Calculated properties

YZrGa intermetallic (P4/nmm) by r²SCAN => conventional cell volume 142.7 Å³, number of atoms in the cell 6
Ga3Al2N4P (R3m) by r²SCAN => conventional cell volume (hexagonal axes, Z = 3) 374.8 Å³
KNaMg2Si4O10F2 (C2/m) by B3LYP => conventional cell volume 500.3 Å³, number of formula units Z 2
In2AsP (P3m1) by PBEsol => conventional cell volume 106.9 Å³, number of formula units Z 1, volume per atom 26.73 Å³
rubidium potassium thallium bromide Rb2KTlBr4 (P2/m) by PBEsol => conventional cell volume (8 atoms) 300.6 Å³, volume per atom 37.57 Å³
Pb4HgS4Te (I4/m) by MACE-MPA-0 (machine-learned potential) => conventional cell volume (20 atoms) 607.0 Å³
strontium scandium oxide SrScO2 (C2/m) by r²SCAN => conventional cell volume 2958 Å³, number of atoms in the cell 160
Cs3ClBr2 (P-3m1) by MACE-MPA-0+D3(BJ) (machine-learned potential) => conventional cell volume 271.5 Å³, number of formula units Z 1
C32H28Cl2CuN4 (P-1) by r2SCAN+rVV10 => conventional cell volume (Z = 1) 642.5 Å³, volume per atom 9.590 Å³
magnesium copper phosphide MgCu4P2 (P4_2/mnm) by HSE03 => conventional cell volume 195.2 Å³, number of formula units Z 2
half-Heusler DyPtBi by PBE => conventional cell volume (Z = 4) 311.5 Å³, volume per atom 25.96 Å³
CdI2-type VCl2 (P-3m1) by HSE06+D3 => conventional cell volume (Z = 1) 61.83 Å³, volume per atom 20.61 Å³
BiAu3S3 (R3c) by r2SCAN+D4 => conventional cell volume (hexagonal axes, Z = 6) 954.2 Å³, volume per atom 22.72 Å³
sodium lithium vanadium oxide Na2LiVO4 (Fdd2) by r²SCAN => conventional cell volume (64 atoms) 928.0 Å³, volume per atom 14.50 Å³
magnesium cadmium mercury telluride MgCd2Hg2Te5 (Cm) by PBEsol => conventional cell volume 684.4 Å³, number of formula units Z 2, volume per atom 34.22 Å³
InAl7As7P (Cm) by PBEsol => conventional cell volume 742.6 Å³, number of atoms in the cell 32
ordered In0.75Al0.25P (P-4m2) by PET-OMat-S (machine-learned potential) => conventional cell volume (8 atoms) 199.0 Å³
aluminum telluride Al2Te3 (Cc) by r2SCAN+rVV10 => conventional cell volume (Z = 4) 634.4 Å³
ScZrTi2Bi2 intermetallic (I4mm) by r²SCAN => conventional cell volume 265.6 Å³, number of formula units Z 2, volume per atom 22.13 Å³
barium scandium zirconium sulfide BaSc2ZrS6 (C2/m) by r2SCAN+rVV10 => conventional cell volume (20 atoms) 529.6 Å³, volume per atom 26.48 Å³
Al2ScSn (P4/mmm) by LDA => conventional cell volume (Z = 1) 73.60 Å³
magnesium cadmium zinc sulfide MgCdZn2S4 (Cm) by r²SCAN => conventional cell volume 346.9 Å³, number of atoms in the cell 16
cesium palladium chloride Cs2PdCl6 (Fm-3m) by PBEsol => conventional cell volume 1052 Å³, number of atoms in the cell 36, volume per atom 29.22 Å³
Ti4CN (Cmmm) by PET-MAD-S 1.6 (machine-learned potential) => conventional cell volume 152.3 Å³, number of atoms in the cell 12